Calculated properties

DFT-r2SCAN predicts that ordered Hf0.8Zr0.2Ru (P4/mmm, #123) has an energy above hull of 1 meV/atom, a cohesive energy of 7.10 eV/atom, a states at Fermi level of 0.18 per eV per atom, an unenhanced Sommerfeld coefficient of 0.86 mJ/(mol K²), a density of 12.85 g/cm³ and a formation energy with spin-orbit coupling of -0.841 eV/atom.
PBEsol+DMFT gives CrCo7Rh (Imm2, #44) an electronic heat capacity coefficient γ of 87.741 mJ/(mol K²).
PBEsol+DMFT gives AgCu2Cl4 (P-42m, #111) (at a pressure of 4 GPa) an electronic heat capacity coefficient γ of 32.032 mJ/(mol K²).
DFT-r2SCAN gives HfPd4Au3 (P4/mmm) an energy above hull of 0.0 meV/atom, a cohesive energy of 4.64 eV/atom, a states at Fermi level of 0.21 per eV per atom, an unenhanced Sommerfeld coefficient of 4.08 mJ/(mol K²), a density of 15.19 g/cm³ and a formation energy with spin-orbit coupling of -0.519 eV/atom.
DFT-r2SCAN gives LaCuGe3 (P2/m, #10) an energy above hull of 47 meV/atom, a cohesive energy of 4.39 eV/atom, a states at Fermi level of 0.22 per eV per atom, an unenhanced Sommerfeld coefficient of 2.55 mJ/(mol K²) and a density of 6.93 g/cm³.
DFT-r2SCAN gives TiVRh (Cmmm, #65) an energy above hull of 16 meV/atom, a cohesive energy of 5.49 eV/atom, a states at Fermi level of 0.53 per eV per atom, an unenhanced Sommerfeld coefficient of 3.72 mJ/(mol K²) and a density of 7.76 g/cm³.
DFT-r2SCAN gives La3Co2Ge4 (C2/m, #12) an energy above hull of 44 meV/atom, a cohesive energy of 4.76 eV/atom, a states at Fermi level of 0.56 per eV per atom, an unenhanced Sommerfeld coefficient of 11.97 mJ/(mol K²) and a density of 6.79 g/cm³.
DFT-r2SCAN gives Ta15Ru (Pm-3m, #221) an energy above hull of 18 meV/atom, a cohesive energy of 7.93 eV/atom, a states at Fermi level of 1.11 per eV per atom, an unenhanced Sommerfeld coefficient of 42.1 mJ/(mol K²), a density of 16.52 g/cm³ and a formation energy with spin-orbit coupling of -0.077 eV/atom.
r2SCAN, quasi-harmonic to first order, at constant pressure, with the electrons' part, if any predicts that antiperovskite La3AlN (Pm-3m) has a heat capacity at constant pressure at 300 K by r2SCAN of 120.5 J/(mol K).
r2SCAN+U, quasi-harmonic to first order, at constant pressure, with the electrons' part, if any gives MgMnTi2O6 (R3, #146) a heat capacity at constant pressure at 300 K by r2SCAN+U of 190 J/(mol K).
DFT-r2SCAN predicts that Ti3Al2Sn (Cmmm, #65) has an energy above hull of 38 meV/atom, a cohesive energy of 4.49 eV/atom, a states at Fermi level of 0.54 per eV per atom, an unenhanced Sommerfeld coefficient of 7.62 mJ/(mol K²), a density of 5.14 g/cm³ and a formation energy with spin-orbit coupling of -0.405 eV/atom.
DFT-r2SCAN predicts that MgNiGe (Pnma, #62) has a heat capacity at constant pressure at 300 K of 72.0 J/(mol K), a specific heat at 300 K of 0.463 J/(g K) and an electrons part of heat capacity of 0.9 J/(mol K).
DFT-r2SCAN predicts that Y5RhSe4 (I4/mmm, #139) has an energy above hull of 49 meV/atom, a cohesive energy of 5.38 eV/atom, a states at Fermi level of 0.45 per eV per atom, an unenhanced Sommerfeld coefficient of 10.6 mJ/(mol K²) and a density of 5.98 g/cm³.
DFT-r2SCAN predicts that Y3Ir3Zn (Cmcm) has an energy above hull of 12 meV/atom, a cohesive energy of 5.87 eV/atom, a states at Fermi level of 0.54 per eV per atom, an unenhanced Sommerfeld coefficient of 8.82 mJ/(mol K²), a density of 10.5 g/cm³ and a formation energy with spin-orbit coupling of -0.823 eV/atom.
PBEsol+DMFT predicts that YNi2Ga (P63/mmc, #194) (-4.5% isotropic strain within the (0001) plane) has an electronic heat capacity coefficient γ of 6.900 mJ/(mol K²).
PBEsol+DMFT gives the (100) surface of La2Ni4P3 (I-4m2) (3.9 Å film) an electronic heat capacity coefficient γ of 31.563 mJ/(mol K²).
PBEsol+DMFT predicts that CuBeSe2 (I-42d, #122) has an electronic heat capacity coefficient γ of 7.720 mJ/(mol K²).
r2SCAN+rVV10 predicts that RbMnPaSe3 (Cmcm) has an energy above hull of 16 meV/atom, a cohesive energy of 4.60 eV/atom, a states at Fermi level of 0.14 per eV per atom, an unenhanced Sommerfeld coefficient of 1.92 mJ/(mol K²), a density of 5.92 g/cm³ and a formation energy with spin-orbit coupling of -1.383 eV/atom.
DFT-r2SCAN gives Li3GdSb2 (P-3m1, #164) a vibrational entropy (50 K) of 23.4 J/(mol K), a vibrational entropy (100 K) of 68.4 J/(mol K), a vibrational entropy (200 K) of 141.0 J/(mol K), a vibrational entropy (298 K) of 192.6 J/(mol K), a vibrational entropy (600 K) of 292.2 J/(mol K) and a vibrational entropy (1000 K) of 367.2 J/(mol K).
DFT-r2SCAN gives BaCu2Zn (R-3m, #166) an energy above hull of 0.0 meV/atom, a cohesive energy of 2.95 eV/atom, a states at Fermi level of 0.60 per eV per atom, an unenhanced Sommerfeld coefficient of 5.68 mJ/(mol K²) and a density of 6.14 g/cm³.
r2SCAN+rVV10 predicts that AuF2 (Cmce) has a vibrational entropy (50 K) of 15.3 J/(mol K), a vibrational entropy (100 K) of 37.5 J/(mol K), a vibrational entropy (200 K) of 73.2 J/(mol K), a vibrational entropy (298 K) of 98.7 J/(mol K), a vibrational entropy (600 K) of 148.2 J/(mol K) and a vibrational entropy (1000 K) of 185.7 J/(mol K).
DFT-r2SCAN gives Rh2FeSi (P4/mmm, #123) an energy above hull of 70 meV/atom, a cohesive energy of 5.59 eV/atom, a states at Fermi level of 0.43 per eV per atom, an unenhanced Sommerfeld coefficient of 4.04 mJ/(mol K²) and a density of 9.28 g/cm³.
r2SCAN+rVV10 predicts that Ba4AsSeI2 (P2/m, #10) has an energy above hull of 0.0 meV/atom, a cohesive energy of 4.10 eV/atom, a states at Fermi level of 0.32 per eV per atom, an unenhanced Sommerfeld coefficient of 6.00 mJ/(mol K²), a density of 5.01 g/cm³ and a formation energy with spin-orbit coupling of -1.894 eV/atom.
DFT-r2SCAN predicts that Pb2OClF (Cmme, #67) has a vibrational entropy (50 K) of 32.5 J/(mol K), a vibrational entropy (100 K) of 78.5 J/(mol K), a vibrational entropy (200 K) of 144.5 J/(mol K), a vibrational entropy (298 K) of 189.0 J/(mol K), a vibrational entropy (600 K) of 273.0 J/(mol K) and a vibrational entropy (1000 K) of 336.0 J/(mol K).